Simulation summary

Calculations on Cs$_2$NaO$_4$V [P2$_1$/m] with r²SCAN yield a highest polar longitudinal frequency of 876 cm-1.
With r²SCAN, we obtain for pyrochlore Ge$_2$Lu$_2$O$_7$ a highest polar longitudinal frequency of 718 cm-1.
Calculations on CuSeO3·2H2O [P212121] with r2SCAN and HSE06 yield a highest polar longitudinal frequency of 3635 cm-1.
Calculations on Bi$_2$MgO$_6$Ti [R3] with r²SCAN yield a highest polar longitudinal frequency of 711 cm-1.
Calculations on NiO$_6$V$_2$ [C2/m] with r2SCAN+U and HSE06 yield a highest polar longitudinal frequency of 1004 cm-1.
With r²SCAN, we obtain for GeMg$_2$O$_4$ [Fd$\bar{3}$m] a highest polar longitudinal frequency of 807 cm-1.
Calculations on NaH2AsO4·H2O [P21/m] with r2SCAN and r2SCAN+rVV10 yield a highest polar longitudinal frequency of 3558 cm-1.
Calculations on Mg$_3$SSe$_2$ [Cc] with r2SCAN and r2SCAN+rVV10 yield a highest polar longitudinal frequency of 388 cm-1.